DFT results

Q: What does r2SCAN meta-GGA give for PdNiSn<sub>4</sub> (space group R-3m, No. 166)?
A: The unit-cell volume (hexagonal axes, Z = 3) is 385.2 Å³.

Q: What does r2SCAN meta-GGA give for SrNi<sub>10</sub>Bi<sub>6</sub> (space group Pnma, No. 62)?
A: The volume of the conventional unit cell (68 atoms) is 1277 Å³.

Q: What does PET-OMat-S (machine-learned potential) give for NaCuVN2 (space group P-4m2)?
A: The volume of the unit cell is 68.31 Å³ and the number of atoms in the cell is 5.

Task: estimate the PET-OMAD-S (machine-learned potential) result for AuIn (space group P6<sub>3</sub>/mmc, No. 194).
Answer: cell volume V (4 atoms) 87.87 Å³ and volume per atom 21.97 Å³